First-principles data

[HSEsol] Al4 Fe7 Sn1 (P-3m1) (remark: doubtful): unit-cell volume = 159.2 Å³, number of atoms in the cell = 12
[DFT (r2SCAN)] Co3 Ge1 La2 (R-3m): volume of the conventional unit cell (hexagonal axes, 18 atoms) = 302.6 Å³
[PBE+U] Al1 Eu2 Sm1 (Imma): volume of the unit cell (Z = 4) = 532.0 Å³
[vdW-DF-cx] B1 N1 (P-6m2): cell volume V = 34.96 Å³, number of formula units Z = 2
[hybrid DFT (HSE06)] Ba5 O9 (C2/m): cell volume V = 1963 Å³, number of formula units Z = 8, volume per atom = 17.53 Å³
[DFT-PBEsol] BaSrMn2O6 (P63/mmc) (remark: not the ground state): unit cell volume (20 atoms) = 242.7 Å³
[SevenNet-l3i5 (machine-learned potential)] C2 Ta1 W1 (P-3m1): unit cell volume (12 atoms) = 130.6 Å³
[rev-vdW-DF2] Pb2BiTaO6 (Pmm2): conventional cell volume = 169.6 Å³, number of atoms in the cell = 10
[rVV10] HgPtCl6 (C2/m): unit cell volume (16 atoms) = 399.2 Å³
[HSEsol] Bi1 In15 Se16 Te8 (Cm): cell volume = 2754 Å³, number of atoms in the cell = 80
[DFT (r2SCAN)] Al1 Be2 Co1 (I4/mmm): unit cell volume = 158.2 Å³, number of atoms in the cell = 16
[MACE-MPA-0 (machine-learned potential)] Br2 Cs2 I4 Sn1 (Imm2): unit cell volume = 828.9 Å³, number of atoms in the cell = 18
[AM05] O4 Sn1 Ti1 (Cmmm): cell volume (Z = 2) = 136.0 Å³, volume per atom = 11.33 Å³
[DFT (r2SCAN)] Ba1 Ca2 Ni1 Sr1 (P4/mmm): unit cell volume (Z = 1) = 200.6 Å³
[DFT (r2SCAN)] Ag3 Mg3 Sc4 (P4/mmm): conventional cell volume = 208.8 Å³, number of atoms in the cell = 10
[SevenNet-l3i5 (machine-learned potential)] InGaO3 (C2/m): conventional cell volume = 240.3 Å³, number of atoms in the cell = 20, volume per atom = 12.01 Å³